Calculated properties

With r2SCAN+rVV10, we obtain for KBaHgSbO6 in I-4m2, tetragonal a formation enthalpy of -1.50 eV per atom.
With PBEsol, we obtain for ordered Cs1.5Rb1.5Bi in P3m1, trigonal a formation enthalpy of -0.37 eV per atom.